First-principles data

r2SCAN meta-GGA run on AgGaTe2 in I-42d, +3% biaxial strain in the (110) plane, other dimensions held finished: minimum optical phonon frequency ω_min at the Γ point (imaginary modes negative) = 33.41 cm⁻¹
r²SCAN+U run on Mn2CrV3(PO4)6 in P1 finished: 24 component of the elastic stiffness tensor in Voigt notation = -2.9 GPa, 25 component of the elastic stiffness tensor in Voigt notation = -0.1 GPa, 26 component of the elastic stiffness tensor in Voigt notation = -13.7 GPa, 34 component of the elastic stiffness tensor in Voigt notation = -5.4 GPa, 35 component of the elastic stiffness tensor in Voigt notation = -12.7 GPa, 36 component of the elastic stiffness tensor in Voigt notation = -1.9 GPa
HSE06 hybrid DFT run on melilite-type ZnCa2Si2O7, (100) slab, terminated by O over Ca, from the bulk band edges finished: conduction band minimum below the vacuum level = 2.42 eV
r2SCAN meta-GGA run on Ti5Sb3 in #193 finished: formation energy per atom = -0.54 eV atom⁻¹
r²SCAN+U+rVV10 shifted to the HSE06 gap run on MnCaK2I6 in #148 finished: n(E ⊥ c) at 589 nm = 1.99, n (E ∥ c, λ = 589 nm) = 1.98
r2SCAN meta-GGA run on Sc10Ge3As3 in #189 finished: worst-axis ρ0λ = 28.7 ×10⁻¹⁶ Ω m²
r²SCAN+U+rVV10 run on V7CoCu8O32 in #42 finished: total magnetic moment per atom = 0.00 μB/atom
HSE06 hybrid DFT run on CaTa2O6 (calcium metatantalate) in #62, Ta 4f7/2 core level finished: binding energy relative to the valence band maximum = 22.41 eV
r²SCAN+rVV10 run on PtTeS in P3m1 finished: DOS at EF with SOC = 0.22 per eV per atom
r2SCAN meta-GGA run on Co3Cs2S4 in #72 finished: 44 component of the elastic stiffness tensor in Voigt notation = 20.1 GPa, 55 component of the elastic stiffness tensor in Voigt notation = 19.6 GPa, 66 component of the elastic stiffness tensor in Voigt notation = 25.2 GPa
HSE06 + SOC run on B20 RuGe in #198, holes finished: thermopower at 600 K for a doping level of 1e+18 cm⁻³ = 95 μV K⁻¹, thermopower at 600 K for a doping level of 1e+19 cm⁻³ = 342 μV K⁻¹, thermopower at 600 K for a doping level of 1e+20 cm⁻³ = 336 μV K⁻¹, thermopower at 600 K for a doping level of 1e+21 cm⁻³ = 152 μV K⁻¹
r2SCAN meta-GGA run on PbBiO2I in Cmcm finished: total magnetic moment per atom = 0.00 μB/atom
r²SCAN+U run on GaFeCaO4 in #63, (110) slab, terminated by half a plane of Ca over 2 O finished: surface energy γ = 1.05 J m-2
r2SCAN meta-GGA run on IrRu5Nb4 in #2, (100) slab, film 8.9 angstroms in thickness finished: E_vac − EF = 4.17 eV
r2SCAN meta-GGA run on Ga3Co8Fe4Si in #166 finished: shear modulus G = 110 GPa, Young's modulus E = 281 GPa
r2SCAN meta-GGA run on SnHfO4 in #109 finished: average vibrational frequency of the hafnium atoms = 155 cm⁻¹, average vibrational frequency of the tin atoms = 211 cm⁻¹, average vibrational frequency of the oxygen atoms = 452 cm⁻¹